Calculated properties

With r2SCAN+rVV10, we obtain for GaSe monolayer on an Ag (111) electrode an unrelaxed interfacial cleavage energy of 0.503 J/m^2, a monolayer–substrate separation of 2.867 Å, a contact work function of 4.538 eV and a vacuum level shift on adding the 2D layer of -0.595 eV.
Calculations on SnO monolayer on an IrTe<sub>2</sub> electrode with r2SCAN+rVV10 yield an unrelaxed interfacial cleavage energy of 0.322 J/m^2, a monolayer–substrate separation of 3.25 Å and a contact work function of 5.098 eV.
With r2SCAN+rVV10, we obtain for HfSe<sub>2</sub> monolayer on a Rh (111) electrode an unrelaxed interfacial cleavage energy of 1.349 J/m^2, a monolayer–substrate separation of 2.267 Å, a contact work function of 5.175 eV and a vacuum level shift on adding the 2D layer of -0.236 eV.
With r2SCAN+rVV10, we obtain for BiOI monolayer on an Os (0001) electrode an unrelaxed interfacial cleavage energy of 0.642 J/m^2, a monolayer–substrate separation of 2.693 Å, a contact work function of 5.430 eV and a vacuum level shift on adding the 2D layer of -1.167 eV.
With r2SCAN+rVV10, we obtain for MoS<sub>2</sub> monolayer on a Mo (100) electrode (remark: the sheet didn't stay whole) an unrelaxed interfacial cleavage energy of 2.446 J/m^2, a monolayer–substrate separation of 1.958 Å, a contact work function of 3.901 eV and a vacuum level shift on adding the 2D layer of 0.921 eV.
Calculations on monolayer PdS2 on W(111) with r2SCAN+rVV10 (remark: the sheet didn't stay whole) yield an unrelaxed interfacial cleavage energy of 6.409 J/m^2, a monolayer–substrate separation of 1.347 Å, a contact work function of 4.250 eV and a vacuum level shift on adding the 2D layer of 1.165 eV.
Calculations on antimonene monolayer on a HfN (100) electrode with r2SCAN+rVV10 yield an unrelaxed interfacial cleavage energy of 1.74 J/m^2, a monolayer–substrate separation of 2.96 Å, a contact work function of 2.30 eV and a vacuum level shift on adding the 2D layer of 1.61 eV.
Calculations on monolayer GaTe on ZrTe2 with r2SCAN+rVV10 yield an unrelaxed interfacial cleavage energy of 0.256 J/m^2, a monolayer–substrate separation of 3.532 Å, a contact work function of 5.036 eV and a vacuum level shift on adding the 2D layer of -0.167 eV.
Calculations on SnO monolayer on a Rh (110) electrode with r2SCAN+rVV10 yield an unrelaxed interfacial cleavage energy of 2.317 J/m^2, a monolayer–substrate separation of 1.801 Å and a contact work function of 4.545 eV.
With r2SCAN+rVV10, we obtain for InSe monolayer on an Ag (100) electrode an unrelaxed interfacial cleavage energy of 0.590 J/m^2, a monolayer–substrate separation of 2.62 Å, a contact work function of 4.31 eV and a vacuum level shift on adding the 2D layer of -0.0726 eV.
Calculations on PbI<sub>2</sub> monolayer on an Ag (100) electrode with r2SCAN+rVV10 yield an unrelaxed interfacial cleavage energy of 0.399 J/m^2, a monolayer–substrate separation of 2.957 Å, a contact work function of 4.310 eV and a vacuum level shift on adding the 2D layer of -0.456 eV.
Calculations on monolayer SnS on Td-WTe2 with r2SCAN+rVV10 yield an unrelaxed interfacial cleavage energy of 0.331 J/m^2, a monolayer–substrate separation of 3.172 Å, a contact work function of 4.535 eV and a vacuum level shift on adding the 2D layer of 0.001 eV.
Calculations on HfS<sub>2</sub> monolayer on a Ta<sub>2</sub>Se electrode with r2SCAN+rVV10 yield an unrelaxed interfacial cleavage energy of 0.365 J/m^2, a monolayer–substrate separation of 3.19 Å, a contact work function of 3.775 eV and a vacuum level shift on adding the 2D layer of 1.310 eV.
With r2SCAN+rVV10, we obtain for InSe monolayer on an IrO<sub>2</sub> (110) electrode an unrelaxed interfacial cleavage energy of 0.596 J/m^2, a monolayer–substrate separation of 2.02 Å, a contact work function of 5.97 eV and a vacuum level shift on adding the 2D layer of -1.00 eV.
With r2SCAN+rVV10, we obtain for ZrNCl monolayer on a Ru (10-10) electrode an unrelaxed interfacial cleavage energy of 0.597 J/m^2, a monolayer–substrate separation of 2.589 Å, a contact work function of 4.864 eV and a vacuum level shift on adding the 2D layer of -0.182 eV.
Calculations on PtSe<sub>2</sub> monolayer on a TaC (100) electrode with r2SCAN+rVV10 yield an unrelaxed interfacial cleavage energy of 1.168 J/m^2, a monolayer–substrate separation of 2.729 Å, a contact work function of 3.651 eV and a vacuum level shift on adding the 2D layer of 1.009 eV.
With r2SCAN+rVV10, we obtain for GaTe monolayer on a Cu (111) electrode an unrelaxed interfacial cleavage energy of 0.805 J/m^2, a monolayer–substrate separation of 2.518 Å, a contact work function of 5.039 eV and a vacuum level shift on adding the 2D layer of -1.007 eV.
With r2SCAN+rVV10, we obtain for TiS<sub>3</sub> monolayer on a Mg (0001) electrode (remark: the sheet didn't stay whole) an unrelaxed interfacial cleavage energy of 6.314 J/m^2, a monolayer–substrate separation of 1.799 Å, a contact work function of 3.904 eV and a vacuum level shift on adding the 2D layer of 0.892 eV.
With r2SCAN+rVV10, we obtain for monolayer WSe2 on Sc(0001) an unrelaxed interfacial cleavage energy of 2.003 J/m^2, a monolayer–substrate separation of 1.998 Å, a contact work function of 3.693 eV and a vacuum level shift on adding the 2D layer of 0.316 eV.
With r2SCAN+rVV10, we obtain for SnSe monolayer on a 1T-TaS<sub>2</sub> electrode an unrelaxed interfacial cleavage energy of 0.354 J/m^2, a monolayer–substrate separation of 3.16 Å and a contact work function of 5.19 eV.
With r2SCAN+rVV10, we obtain for MoS<sub>2</sub> monolayer on a Ta (100) electrode (remark: the sheet didn't stay whole) an unrelaxed interfacial cleavage energy of 4.01 J/m^2, a monolayer–substrate separation of 2.02 Å, a contact work function of 3.92 eV and a vacuum level shift on adding the 2D layer of 1.15 eV.
With r2SCAN+rVV10, we obtain for PdSe<sub>2</sub> monolayer on a ZrSiS electrode an unrelaxed interfacial cleavage energy of 0.305 J/m^2, a monolayer–substrate separation of 3.00 Å, a contact work function of 4.87 eV and a vacuum level shift on adding the 2D layer of -0.0133 eV.
With r2SCAN+rVV10, we obtain for PbI<sub>2</sub> monolayer on a TaSe<sub>2</sub> electrode an unrelaxed interfacial cleavage energy of 0.205 J/m^2, a monolayer–substrate separation of 3.53 Å, a contact work function of 5.61 eV and a vacuum level shift on adding the 2D layer of -0.139 eV.
Calculations on WS<sub>2</sub> monolayer on a Zr (10-10) electrode with r2SCAN+rVV10 yield an unrelaxed interfacial cleavage energy of 1.83 J/m^2, a monolayer–substrate separation of 2.09 Å, a contact work function of 3.98 eV and a vacuum level shift on adding the 2D layer of 0.517 eV.
With r2SCAN+rVV10, we obtain for ZrSe<sub>3</sub> monolayer on a Re (10-10) electrode (remark: the sheet didn't stay whole) an unrelaxed interfacial cleavage energy of 3.414 J/m^2, a monolayer–substrate separation of 1.842 Å, a contact work function of 4.817 eV and a vacuum level shift on adding the 2D layer of 0.214 eV.